Computed values

compound & space group & method & result \\
\hline
monoclinic AuFeO & Cm & r2SCAN & energy above hull 202 meV/atom; cohesive energy 4.40 eV/atom; states at Fermi level 0.50 per eV per atom; unenhanced Sommerfeld coefficient 3.54 mJ/(mol K²); density 10.54 g/cm³; formation energy with spin-orbit coupling -0.750 eV/atom \\
Sr2Au3Sn & Pmm2 & r2SCAN & energy above hull 36 meV/atom; cohesive energy 3.62 eV/atom; states at Fermi level 0.33 per eV per atom; unenhanced Sommerfeld coefficient 4.74 mJ/(mol K²); density 9.32 g/cm³; formation energy with spin-orbit coupling -0.767 eV/atom \\
Ca3Zn2Sb4 & C2/m & r²SCAN+rVV10 & energy above hull 117 meV/atom; cohesive energy 3.05 eV/atom; states at Fermi level 0.39 per eV per atom; unenhanced Sommerfeld coefficient 8.28 mJ/(mol K²); density 5.11 g/cm³; formation energy with spin-orbit coupling -0.702 eV/atom \\
monoclinic La₆Ge₂SbSe₃ & C2/m & r²SCAN+rVV10 & energy above hull 17 meV/atom; cohesive energy 5.46 eV/atom; states at Fermi level 0.22 per eV per atom; unenhanced Sommerfeld coefficient 6.2 mJ/(mol K²); density 6.10 g/cm³; formation energy with spin-orbit coupling -1.764 eV/atom \\
monoclinic La₄CICl₄ & C2/m & r²SCAN+rVV10 & energy above hull 35 meV/atom; cohesive energy 5.06 eV/atom; states at Fermi level 0.33 per eV per atom; unenhanced Sommerfeld coefficient 7.9 mJ/(mol K²); density 4.61 g/cm³; formation energy with spin-orbit coupling -1.920 eV/atom \\
rhombohedral PtPdTe₃ & R3̄m & r²SCAN+rVV10 & energy above hull 13 meV/atom; cohesive energy 4.01 eV/atom; states at Fermi level 0.31 per eV per atom; unenhanced Sommerfeld coefficient 3.65 mJ/(mol K²); density 9.55 g/cm³; formation energy with spin-orbit coupling -0.374 eV/atom \\
tetragonal RuCaAs₂ & P4/nmm & r2SCAN & energy above hull 76 meV/atom; cohesive energy 4.30 eV/atom; states at Fermi level 0.37 per eV per atom; unenhanced Sommerfeld coefficient 3.52 mJ/(mol K²); density 5.92 g/cm³ \\
tetragonal NiMgSc₂ & P4/mmm & r2SCAN & energy above hull 13 meV/atom; cohesive energy 3.87 eV/atom; states at Fermi level 0.73 per eV per atom; unenhanced Sommerfeld coefficient 6.84 mJ/(mol K²); density 3.65 g/cm³ \\
tetragonal IrFeSrAs₂ & I4̄m2 & r2SCAN & energy above hull 108 meV/atom; cohesive energy 4.49 eV/atom; states at Fermi level 0.63 per eV per atom; unenhanced Sommerfeld coefficient 7.45 mJ/(mol K²); density 8.10 g/cm³; formation energy with spin-orbit coupling -0.624 eV/atom \\
hexagonal Au₂LaBaSb₂ & P6₃/mmc & r²SCAN+rVV10 & energy above hull 2 meV/atom; cohesive energy 4.36 eV/atom; states at Fermi level 0.38 per eV per atom; unenhanced Sommerfeld coefficient 5.40 mJ/(mol K²); density 8.82 g/cm³; formation energy with spin-orbit coupling -1.096 eV/atom \\
monoclinic Cu₂RhMg₈ & C2/m & r2SCAN & energy above hull 67 meV/atom; cohesive energy 2.57 eV/atom; states at Fermi level 0.34 per eV per atom; unenhanced Sommerfeld coefficient 8.8 mJ/(mol K²); density 3.52 g/cm³ \\
Ti3VCo4 & P4/mmm & r2SCAN & energy above hull 4 meV/atom; cohesive energy 5.04 eV/atom; states at Fermi level 0.52 per eV per atom; unenhanced Sommerfeld coefficient 9.84 mJ/(mol K²); density 6.87 g/cm³ \\
kappa-Mo₄Zr₉S & - & r2SCAN & energy above hull 26 meV/atom; cohesive energy 5.78 eV/atom; states at Fermi level 0.85 per eV per atom; unenhanced Sommerfeld coefficient 27.9 mJ/(mol K²); density 7.19 g/cm³ \\
orthorhombic Pt₅MnTi₄ & Pmmm & r2SCAN & energy above hull 21 meV/atom; cohesive energy 5.97 eV/atom; states at Fermi level 0.59 per eV per atom; unenhanced Sommerfeld coefficient 14.0 mJ/(mol K²); density 13.3 g/cm³; formation energy with spin-orbit coupling -0.924 eV/atom \\
cubic HgLi₃ & Fm3̄m & r2SCAN & energy above hull 0.0 meV/atom; cohesive energy 1.58 eV/atom; states at Fermi level 0.39 per eV per atom; unenhanced Sommerfeld coefficient 3.68 mJ/(mol K²); density 5.35 g/cm³; formation energy with spin-orbit coupling -0.317 eV/atom \\
hexagonal InCu₂Th & P6₃/mmc & r2SCAN & energy above hull 12 meV/atom; cohesive energy 4.34 eV/atom; states at Fermi level 0.58 per eV per atom; unenhanced Sommerfeld coefficient 5.44 mJ/(mol K²); density 9.88 g/cm³; formation energy with spin-orbit coupling -0.316 eV/atom \\
cubic GaZnZrSc & F4̄3m & r2SCAN & energy above hull 86 meV/atom; cohesive energy 3.99 eV/atom; states at Fermi level 0.33 per eV per atom; unenhanced Sommerfeld coefficient 3.16 mJ/(mol K²); density 6.13 g/cm³ \\
Ti4AlSb & C2/m & r2SCAN & energy above hull 95 meV/atom; cohesive energy 4.53 eV/atom; states at Fermi level 0.68 per eV per atom; unenhanced Sommerfeld coefficient 9.66 mJ/(mol K²); density 5.43 g/cm³; formation energy with spin-orbit coupling -0.381 eV/atom \\
tetragonal Rh₅FeMg₂B₂ & P4/mbm & r2SCAN & energy above hull 0.0 meV/atom; cohesive energy 5.33 eV/atom; states at Fermi level 0.25 per eV per atom; unenhanced Sommerfeld coefficient 6.0 mJ/(mol K²); density 8.42 g/cm³ \\
monoclinic Bi₂Ga₂Au₃ & C2/m & r2SCAN & energy above hull 59 meV/atom; cohesive energy 3.00 eV/atom; states at Fermi level 0.25 per eV per atom; unenhanced Sommerfeld coefficient 4.06 mJ/(mol K²); density 11.28 g/cm³; formation energy with spin-orbit coupling -0.075 eV/atom \\
orthorhombic Ga₂Pd₂Sr₃ & Pbcm & r2SCAN & energy above hull 4 meV/atom; cohesive energy 3.40 eV/atom; states at Fermi level 0.58 per eV per atom; unenhanced Sommerfeld coefficient 9.59 mJ/(mol K²); density 5.68 g/cm³ \\
monoclinic FeMgSb₆ & C2/m & r²SCAN+rVV10 & energy above hull 128 meV/atom; cohesive energy 2.91 eV/atom; states at Fermi level 0.36 per eV per atom; unenhanced Sommerfeld coefficient 6.72 mJ/(mol K²); density 6.08 g/cm³; formation energy with spin-orbit coupling 0.024 eV/atom \\
rhombohedral Pt₂PdRh₄ & R3̄m & r2SCAN & energy above hull 50 meV/atom; cohesive energy 5.29 eV/atom; states at Fermi level 1.46 per eV per atom; unenhanced Sommerfeld coefficient 24.08 mJ/(mol K²); density 15 g/cm³; formation energy with spin-orbit coupling 0.020 eV/atom \\
rhombohedral Cu₂Mg₇Y₃ & R3̄m & r2SCAN & energy above hull 72 meV/atom; cohesive energy 2.75 eV/atom; states at Fermi level 0.82 per eV per atom; unenhanced Sommerfeld coefficient 23.2 mJ/(mol K²); density 3.39 g/cm³ \\
hexagonal ordered UGa₁.₅Al₀.₅ & P6₃/mmc & r2SCAN & energy above hull 19 meV/atom; cohesive energy 4.18 eV/atom; states at Fermi level 0.42 per eV per atom; unenhanced Sommerfeld coefficient 2.94 mJ/(mol K²); density 10.32 g/cm³; formation energy with spin-orbit coupling -0.329 eV/atom \\
tetragonal PdRhSrGe₂ & I4̄m2 & r2SCAN & energy above hull 43 meV/atom; cohesive energy 4.57 eV/atom; states at Fermi level 0.61 per eV per atom; unenhanced Sommerfeld coefficient 7.20 mJ/(mol K²); density 7.56 g/cm³ \\
tetragonal Sn₃ZnSr & I4mm & r2SCAN & energy above hull 89 meV/atom; cohesive energy 2.90 eV/atom; states at Fermi level 0.35 per eV per atom; unenhanced Sommerfeld coefficient 4.10 mJ/(mol K²); density 6.09 g/cm³; formation energy with spin-orbit coupling -0.292 eV/atom \\
Ag2Au3In2 & C2/m & r2SCAN & energy above hull 75 meV/atom; cohesive energy 3.09 eV/atom; states at Fermi level 0.29 per eV per atom; unenhanced Sommerfeld coefficient 4.69 mJ/(mol K²); density 12.59 g/cm³; formation energy with spin-orbit coupling -0.114 eV/atom \\
tetragonal SnAu₄Ag₃ & I4/mmm & r2SCAN & energy above hull 48 meV/atom; cohesive energy 3.24 eV/atom; states at Fermi level 0.25 per eV per atom; unenhanced Sommerfeld coefficient 4.72 mJ/(mol K²); density 14.08 g/cm³; formation energy with spin-orbit coupling -0.036 eV/atom \\
orthorhombic Pu₂Tl₂Br₇ & Cmmm & r²SCAN+rVV10 & energy above hull 43 meV/atom; cohesive energy 3.61 eV/atom; states at Fermi level 0.74 per eV per atom; unenhanced Sommerfeld coefficient 19.1 mJ/(mol K²); density 6.43 g/cm³; formation energy with spin-orbit coupling -1.487 eV/atom \\
cubic PdRhMgSc & F4̄3m & r2SCAN & energy above hull 52 meV/atom; cohesive energy 4.66 eV/atom; states at Fermi level 0.46 per eV per atom; unenhanced Sommerfeld coefficient 4.32 mJ/(mol K²); density 7.17 g/cm³ \\
TaPd2Pt8 & C2/m & r2SCAN & energy above hull 10 meV/atom; cohesive energy 5.96 eV/atom; states at Fermi level 1.02 per eV per atom; unenhanced Sommerfeld coefficient 26.4 mJ/(mol K²); density 19.21 g/cm³; formation energy with spin-orbit coupling -0.344 eV/atom \\